Ag<sub>3</sub>ZnIn<sub>2</sub> (C2/c, no. 15) by r2SCAN meta-GGA => reflectance at 450 nm 77 %, reflectance at 550 nm 76 %, reflectance at 633 nm 75 %, reflectance at 650 nm 75 %
MoSSe, 2D sheet by GFN1-xTB (tight binding) => average in-plane Young's modulus of the sheet 76.30 N/m
BaRh<sub>2</sub>In (P6<sub>3</sub>/mmc, no. 194) by r2SCAN meta-GGA => reflectance at 450 nm 45 %, reflectance at 550 nm 48 %, reflectance at 633 nm 43 %, reflectance at 650 nm 43 %
C<sub>12</sub>H<sub>12</sub>CuN<sub>10</sub>O<sub>2</sub> (P2<sub>1</sub>/c, no. 14) by r²SCAN+rVV10 => mean atomic volume 9.6 Å³ per atom
crystalline Zr<sub>3</sub>W/HfO<sub>2</sub>, interfacial oxygen 4.5 nm⁻² by r2SCAN meta-GGA (remark: a learned potential made the glass; this method failed its lab check) => EWF 3.527 eV
Ba<sub>2</sub>Sr<sub>3</sub>Au<sub>2</sub> (C2/m, no. 12) by r2SCAN meta-GGA (remark: metallic, and in good metals electrons carry most of the heat) => ratio of bulk modulus to shear modulus 1.75, longitudinal wave velocity 2.38 km/s, transverse speed of sound 1.36 km/s, mean sound velocity v<sub>m</sub> 1.51 km/s, Θ<sub>D</sub> 129 K, κ<sub>ph</sub>,min 0.23 W/mK
La<sub>12</sub>Ru<sub>3</sub>In<sub>2</sub> (I4/mmm, no. 139) by r2SCAN meta-GGA => N_5d(E<sub>F</sub>) of La in states/(eV·La atom) 1.01, N_4f(E<sub>F</sub>) of La in states/(eV·La atom) 0.10, N_4d(E<sub>F</sub>) of Ru in states/(eV·Ru atom) 0.60, N_5s(E<sub>F</sub>) of In in states/(eV·In atom) 0.032, N_5p(E<sub>F</sub>) of In in states/(eV·In atom) 0.51
bilayer HfSe<sub>3</sub> by r²SCAN+rVV10 (remark: this method failed a lab check: work of separation) => ideal work of separation 0.331 J m-2
Nb<sub>2</sub>Al (I4/mcm, no. 140), neutral niobium vacancy (V<sub>Nb</sub>), 24-atom cell, Nb-rich by WC (remark: doubtful: it includes the strain energy of another functional's geometry) => defect formation energy 3.08 eV
Pr<sub>3</sub>PS<sub>2</sub> (Immm, no. 71) by phonons alone in r²SCAN, at 300 K => conduction-electron mean free path at 300 K calculated with r2SCAN plus any correction for spin-orbit interaction 8.4 nm, phonon-limited electrical resistivity at 300 K (r2SCAN, including any spin-orbit correction) 19.48 uOhm cm
monoclinic Ta<sub>6</sub>S (20-1) surface, 2 Ta termination above 2 Ta and Ta by r2SCAN meta-GGA => surface energy 2.49 J m-2
Tc6RuPt (P-6m2) by r2SCAN meta-GGA => elastic shear modulus 170 GPa, elastic modulus 431 GPa
LiCa<sub>3</sub>P<sub>2</sub>H (Pnma, no. 62) by r²SCAN shifted to the HSE06 gap => computed absorption threshold measured from the band-gap energy 0.27 eV, photon energy at which the direct absorption coefficient reaches 10 μm⁻¹ 2.94 eV, direct contribution to the absorption coefficient at 589 nm 0.00 per μm, ideal PCE at 0.5 μm absorber thickness (direct transitions only) 9.5 %
diyttrium triselenide (Y<sub>2</sub>Se<sub>3</sub>) (Fddd, no. 70) by r²SCAN+rVV10 => mean atomic volume 28.6 Å³ per atom
baddeleyite-type hafnium(IV) oxide, pair made of a titanium atom occupying a hafnium lattice site and a barium atom occupying a hafnium lattice site (Ti<sub>Hf</sub>–Ba<sub>Hf</sub>) by HSE06 hybrid DFT (remark: the host may rearrange around Ba_Hf–Ti_Hf(0)) => charge-state transition level (2-/0) referenced to the VBM 1.70 eV, charge-state transition level (2-/0) under the CBM 3.99 eV
hafnium(IV) sulfide (HfS<sub>2</sub>) (R-3m, no. 166), -0.5% uniaxial strain along [0001] by vdW-DF-C09 => mean atomic volume 21.8 Å³ per atom